Simulation summary

| compound | space group | case | method | remark | result |
|---|---|---|---|---|---|
| In$_{2}$C$_{3}$N$_{6}$ | R$\bar{3}$c | $\mathrm{Zr_{In}}$ defect, in equilibrium with the phases into which the crystal would decompose | r2SCAN with HSE06 band edges | further charges may be stable | E$_{form}$ at the VBM (q = +1) -1.74 eV |
| Ho$_{3}$LiGe$_{2}$O$_{8}$F$_{2}$ | C2/c | $\mathrm{Zr_{Ho}}$ defect, site 8f at 0.12 0.29 0.15, in the growth that favours it most | r2SCAN with HSE06 band edges | - | E$_{form}$ at the VBM (q = +1) -2.90 eV |
| wurtzite SiC | - | $\mathrm{Li_{i}}$ defect, in the growth that favours it most | r2SCAN with HSE06 band edges | - | E$_{form}$ at the VBM (q = +1) 0.12 eV; E$_{form}$ at the VBM (q = 0) 3.23 eV |
| YRbO$_{2}$ | R$\bar{3}$m | $\mathrm{O_{i}}$ defect, in the growth that favours it most | r2SCAN with HSE06 band edges | further charges may be stable | E$_{form}$ at the VBM (q = 0) 2.16 eV; E$_{form}$ at the VBM (q = -1) 5.43 eV; E$_{form}$ at the VBM (q = -2) 8.66 eV |
| Al$_{2}$Sr$_{3}$As$_{4}$ | C2/c | $\mathrm{Li_{Sr}}$ defect, site 4e at 0 0.1 0.25, in the growth that favours it most | r2SCAN+rVV10 with HSE06 band edges | further charges may be stable | E$_{form}$ at the VBM (q = +1) 0.96 eV; E$_{form}$ at the VBM (q = -1) 1.11 eV |
| Mo$_{2}$ZrO$_{8}$ | C2/m | $\mathrm{Zr_{Mo}}$ defect, in the growth that favours it most | r2SCAN+rVV10 with HSE06 band edges | - | E$_{form}$ at the VBM (q = -2) 8.12 eV |
| ordered CdGeAs$_{1.5}$P$_{0.5}$ | C2 | $\mathrm{Nd_{Cd}}$ defect, in the growth that favours it most | r2SCAN+rVV10 with HSE06 band edges | - | E$_{form}$ at the VBM (q = +1) 1.63 eV; E$_{form}$ at the VBM (q = 0) 2.44 eV; E$_{form}$ at the VBM (q = -1) 3.64 eV |
| HfS$_{2}$ | R$\bar{3}$m | $\mathrm{Hf_{i}}$ defect, in the growth that favours it most | r2SCAN+rVV10 with HSE06 band edges | further charges may be stable | E$_{form}$ at the VBM (q = +4) -7.36 eV |
| monoclinic As$_{2}$Se$_{3}$ | P2$_{1}$/c | $\mathrm{O_{Se}}$ defect, site 4e at 0.13 0.62 0.6, in the growth that favours it most | r2SCAN+rVV10 with HSE06 band edges | - | E$_{form}$ at the VBM (q = 0) 0.37 eV; E$_{form}$ at the VBM (q = -2) 4.70 eV |
| BiSbTe$_{3}$ | R3m | $\mathrm{Sb_{Bi}}$ defect, in the growth that favours it most | r2SCAN+rVV10 with HSE06 band edges | - | E$_{form}$ at the VBM (q = 0) -0.01 eV |
| ordered Cd$_{0.5}$Zn$_{0.5}$S | Pmc2$_{1}$ | $\mathrm{S_{i}}$ defect, in the growth that favours it most | r2SCAN with HSE06 band edges | - | E$_{form}$ at the VBM (q = +3) 1.50 eV; E$_{form}$ at the VBM (q = +2) 0.99 eV; E$_{form}$ at the VBM (q = +1) 0.82 eV; E$_{form}$ at the VBM (q = 0) 1.35 eV; E$_{form}$ at the VBM (q = -2) 6.67 eV |
| Sr$_{5}$Ge$_{2}$N$_{6}$ | C2/c | $\mathrm{V_{Ge}}$ defect, in equilibrium with the phases into which the crystal would decompose | r2SCAN with HSE06 band edges | - | E$_{form}$ at the VBM (q = +2) -0.77 eV; E$_{form}$ at the VBM (q = 0) 2.84 eV; E$_{form}$ at the VBM (q = -1) 4.85 eV; E$_{form}$ at the VBM (q = -3) 9.62 eV; E$_{form}$ at the VBM (q = -4) 11.86 eV |